compound	symmetry	theory	result
tetragonal Ag1 Ca2 N1 Rh1	No. 123	DFT (r2SCAN)	conventional cell volume (Z = 1) 95.69 Å³
orthorhombic chromium ferrite	No. 74	r2SCAN+U	unit-cell volume (Z = 4) 300.7 Å³